With HSE06, we obtain for Br₅CdCs₃ (I4/mcm) a calculated Eg^dir of 4.36 eV.
Calculations on Ag₄CaSnTe₄ (P2/m) with HSEsol yield a calculated Eg^dir of 1.48 eV, a volumetric mass density of 6.86 g/cm^3 and an E_compound − E_competing phases of 5 meV/atom.
Calculations on VOBr (vanadium(III) oxybromide) (Pmmn) with HSE06 yield a calculated Eg^dir of 2.95 eV.
Calculations on Cu₃S₈Ta₂Tl₃ (C2) with HSE06 yield a calculated Eg^dir of 3.00 eV.